Rb4AsCl (space group I4_1/amd); r²SCAN+rVV10; number of 4p electrons per rubidium atom in filled states: 6.0; DOS-weighted average of E − E_VBM over occupied Rb 4p states: -12.48 eV; number of 4s electrons per arsenic atom in filled states: 1.8; DOS-weighted average of E − E_VBM over occupied As 4s states: -8.46 eV; number of 4p electrons per arsenic atom in filled states: 4.7; DOS-weighted average of E − E_VBM over occupied As 4p states: -0.38 eV
BaIr2Ga2 (space group Fddd); r2SCAN; plasma frequency ωp: 0.85 eV; r.m.s. Fermi speed: 3.65 ×10⁵ m/s; resistivity–mean free path product (ρλ): 276 ×10⁻¹⁶ Ω m²; minimum unscreened plasma frequency: 0.56 eV; Drude plasma energy (maximum over directions): 1.12 eV; resistivity × MFP along the best axis: 175 ×10⁻¹⁶ Ω m²
Mn2Rh2O7 (space group Fd-3m); HSE06; maximum magnitude of the atomic-sphere moment μ(Mn): 3.97 μB; maximum magnitude of the atomic-sphere moment μ(Rh): 0.63 μB; maximum magnitude of the atomic-sphere moment μ(O): 0.20 μB
CuDyGe (space group P6_3mc); r2SCAN; imaginary dielectric function ε2 (interband only) at 3 eV: 8.5; imaginary dielectric function ε2 (interband only) at 5 eV: 10
Bi3Ni (space group Pnma); r²SCAN+rVV10; 12 component of the elastic stiffness tensor in Voigt notation: 40.4 GPa; 22 component of the elastic stiffness tensor in Voigt notation: 75.9 GPa; 23 component of the elastic stiffness tensor in Voigt notation: 36.0 GPa; 33 component of the elastic stiffness tensor in Voigt notation: 48.0 GPa
Pnma YScO3(100) with a F-43m GaP(110) overlayer; r²SCAN+rVV10 with HSE06 band edges; valence band offset (GaP relative to YScO3): 2.67 eV; conduction band offset (GaP relative to YScO3): -1.42 eV
Bi2Mg (space group Cmcm); r²SCAN+rVV10; electric field gradient Vzz at Mg: -0.91 ×10²¹ V/m²; Mg quadrupolar asymmetry parameter ηQ: 0.89; magnitude of the Mg quadrupole coupling constant: 4.39 MHz; maximum magnesium nuclear quadrupole resonance (NQR) frequency: 1.18 MHz
InZnMn4N2 (space group P-6m2); r2SCAN; net magnetization: 0.00 Bohr magnetons per atom
In2Au7CaSi2 (space group C2/m); r2SCAN; spectral reflectance R(λ) at 450 nm: 58 %; spectral reflectance R(λ) at 550 nm: 63 %; spectral reflectance R(λ) at 633 nm: 65 %; spectral reflectance R(λ) at 650 nm: 66 %
InAsS3 (space group Cmc2_1), S_In, in the growth that favours it most; r²SCAN+rVV10 with HSE06 band edges (remark: further charges may be stable); defect formation energy at the valence band maximum (q = +1): 0.34 eV; defect formation energy at the valence band maximum (q = 0): 1.83 eV
AlHg2CuSe4 (space group I-4); r²SCAN+rVV10; pressure coefficient of the highest-frequency mode: 8.0 cm-1/GPa; mode Grüneisen parameter γ of the highest optical phonon: 1.40; minimum mode Grüneisen parameter for frequencies at or above 50 cm-1: -0.1; volumetric elastic modulus: 63 GPa
ZnLaSi (space group P-6m2), +3% biaxial strain in the (0001) plane; PET-OMAD-S (machine-learned potential); min. optical phonon freq. at Γ (imag. as negative): 94.95 cm⁻¹
P-3m1 BaMg2Bi2(0001)/R3m InSe(0001) stack; r²SCAN+rVV10; work of separation: 0.356 J m-2; smallest cross-interface atomic separation: 2.98 angstrom
Ga2BeGeN4 (space group Pmn2_1); r2SCAN; G: 131 GPa; Young's modulus E: 322 GPa
Ba4NaSb3O12 (space group Im-3m), Na_Ba; r²SCAN with HSE06 band edges (remark: further charges may be stable); ZPL position for electron capture by a center of charge 0: 2.79 eV; Franck–Condon relaxation energy on electron trapping by the 0 charge state: 0.98 eV; average vibrational quantum for electron capture by a centre of charge 0: 56 meV; lower-bound estimate of the Huang–Rhys parameter S for electron trapping in charge state 0: 17.3; classical electron capture barrier for charge state 0: 0.84 eV; emission peak energy for radiative electron capture in charge state 0: 1.81 eV
BeCP2 (space group I-42d); r2SCAN; calculated minimum direct band gap: 1.69 eV
chalcopyrite zinc tin phosphide, +1% biaxial strain in the (001) plane; SCAN+rVV10; calculated bandgap energy: 1.05 eV [measured: unstrained ZnSnP2 (I-42d): band gap 1.45 eV (298 K)]
amorphous 76.2SiO2–18CaO–5.8Y2O3 (mol%); r²SCAN+rVV10 (remark: a learned potential made the glass; this method failed its lab check; its conductivities tend to be low); Allen–Feldman κ at 100 K: 0.417 W/m-K; Allen–Feldman κ at 150 K: 0.563 W/m-K; Allen–Feldman κ at 200 K: 0.661 W/m-K; Allen–Feldman κ at 250 K: 0.731 W/m-K; Allen–Feldman κ at 400 K: 0.854 W/m-K; Allen–Feldman κ at 500 K: 0.900 W/m-K
HfTiN2 (space group R-3m); r2SCAN; G: 178 GPa; Young's modulus E: 439 GPa
Fm-3m LiI(100)/I4/mmm Ba2SnO4(001) stack; r²SCAN+rVV10; work of separation: 0.670 J m-2; smallest cross-interface atomic separation: 1.97 angstrom; interfacial dipole energy: 3.54 eV
SnNb4C2S (space group P-6m2); r2SCAN; electric field gradient Vzz at Sn: -27.0 ×10²¹ V/m²; Sn quadrupolar asymmetry parameter ηQ: 0.00; electric field gradient Vzz at C: 0.40 ×10²¹ V/m²; C quadrupolar asymmetry parameter ηQ: 0.00; electric field gradient Vzz at S: 3.05 ×10²¹ V/m²; S quadrupolar asymmetry parameter ηQ: 0.00
ZrLa2O5 (space group Pnma); r2SCAN; bulk modulus K: 144 GPa
Ge2N3H (space group Cmc2_1), (010)-oriented surface; r2SCAN; surface energy per unit area: 1.51 J m-2
ZnAu3La2 (space group Fmmm); r2SCAN; spectral width of the indefinite-permittivity range: 0.00 eV; interband ε2 averaged over 800–2500 nm: 43